Simulation summary

NaAgSe [Cmme, orthorhombic] was studied in PBEsol, where its cell volume equals 318.3 Å³, its number of atoms in the cell equals 12 and its volume per atom equals 26.52 Å³.
Within PBEsol+SOC, Ca2GeTe2F2 [P-4m2, tetragonal] is found to have a cell volume of 159.9 Å³ and a number of formula units Z of 1.
HfSH2 [I4mm] was studied in r2SCAN, where its cell volume equals 92.78 Å³ and its number of atoms in the cell equals 8.
BeGaAlTe4 [I-4] was studied in PBEsol+D3(BJ)-ATM+SOC, where its cell volume equals 376.3 Å³ and its number of atoms in the cell equals 14.
Within r2SCAN, Ba5Ca4 [I4/mmm] is found to have a cell volume (Z = 2) of 1011 Å³ and a volume per atom of 56.17 Å³.
InGaPAs [R3m, rhombohedral] was studied in PBE, where its cell volume (hexagonal axes) equals 603.5 Å³ and its number of formula units Z equals 6.
Within r2SCAN, CsCl-type ruthenium monosilicide [Pm-3m, cubic] is found to have a cell volume of 24.70 Å³ and a number of formula units Z of 1.
Within PET-OMat-S (machine-learned potential), gray As [R-3m] is found to have a cell volume (hexagonal axes, 6 atoms) of 135.4 Å³.
FeIr3 [I4/mmm, tetragonal] was studied in r2SCAN, where its cell volume (Z = 2) equals 110.3 Å³.
NiSiP [F-43m, cubic] was studied in r2SCAN, where its cell volume equals 163.2 Å³, its number of atoms in the cell equals 12 and its volume per atom equals 13.60 Å³.
Ag10CoNi [I4/mmm, tetragonal] was studied in PBEsol, where its cell volume equals 375.4 Å³ and its number of atoms in the cell equals 24.
Ca2Au2Cu [Immm, orthorhombic] was studied in AM05 (remark: doubtful: it relaxed to a cell whose proportions differ from the given one's by over 8%), where its cell volume equals 219.5 Å³ and its number of atoms in the cell equals 10.
Within HSE06, Zr2TiPd3Zn6 [Imm2] is found to have a cell volume (Z = 2) of 377.6 Å³ and a volume per atom of 15.73 Å³.
Within PET-MAD-S 1.6+D3(BJ) (machine-learned potential), ε-indium monoselenide is found to have a cell volume of 234.2 Å³ and a number of atoms in the cell of 8.
Within SevenNet-0 (machine-learned potential), CrTiAs2 [P-3m1, trigonal] is found to have a cell volume (Z = 1) of 68.07 Å³ and a volume per atom of 17.02 Å³.
Within r²SCANh, Mg2ZnN2 [I4/mmm, tetragonal] is found to have a cell volume (Z = 2) of 118.2 Å³ and a volume per atom of 11.82 Å³.
Within r2SCAN, MgAu3Al5 [C2/c, monoclinic] is found to have a cell volume (Z = 4) of 667.4 Å³.
ScNbN2O [Cmmm] was studied in PET-OMAD-S (machine-learned potential), where its cell volume (20 atoms) equals 321.3 Å³.
epsilon-Cu3Sn [Pmmn, orthorhombic] was studied in PBEsol, where its cell volume equals 110.6 Å³ and its number of atoms in the cell equals 8.
Ta3Mo3N4 [P4mm, tetragonal] was studied in r2SCAN, where its cell volume equals 115.7 Å³, its number of atoms in the cell equals 10 and its volume per atom equals 11.57 Å³.
Within PBEsol, Li2GeSe3 [Cc, monoclinic] is found to have a cell volume of 558.8 Å³ and a number of atoms in the cell of 24.
Within r2SCAN, MgZn3O4 [Pm] is found to have a cell volume (8 atoms) of 94.83 Å³.
carbon disulphide (CS2) [R-3m, rhombohedral] was studied in SevenNet-0+D3(BJ) (machine-learned potential), where its cell volume (hexagonal axes) equals 256.7 Å³, its number of atoms in the cell equals 9 and its volume per atom equals 28.52 Å³.
Cs2RbGaOS2 [P21/c, monoclinic] was studied in r2SCAN, where its cell volume equals 840.0 Å³ and its number of atoms in the cell equals 28.
Within r²SCAN+rVV10, Cs2PbCl4 [I4/mmm] is found to have a cell volume of 538.7 Å³ and a number of formula units Z of 2.
Within PBE, ZrBe2Ge2 [I4/mmm, tetragonal] is found to have a cell volume (Z = 2) of 146.3 Å³.
Within rev-vdW-DF2, Sr2HI2 [R3m, rhombohedral] is found to have a cell volume (hexagonal axes, 15 atoms) of 553.2 Å³ and a volume per atom of 36.88 Å³.
Within r²SCAN+SOC, IrRuGe [P-62m, hexagonal] is found to have a cell volume (9 atoms) of 131.2 Å³.
Within PBEsol, Ni2Ag3Cu2Ga [Pmmm, orthorhombic] is found to have a cell volume (8 atoms) of 107.9 Å³.
Within MACE-MPA-0 (machine-learned potential), Ca2CoO2Cl2 [I4/mmm] is found to have a cell volume (14 atoms) of 233.4 Å³.
Within GFN1-xTB (tight binding), SnGe [P63mc, hexagonal] is found to have a cell volume of 113.1 Å³, a number of formula units Z of 2 and a volume per atom of 28.27 Å³.
RbPd4Si4 [I4/m] was studied in r2SCAN, where its cell volume equals 328.0 Å³, its number of formula units Z equals 2 and its volume per atom equals 18.22 Å³.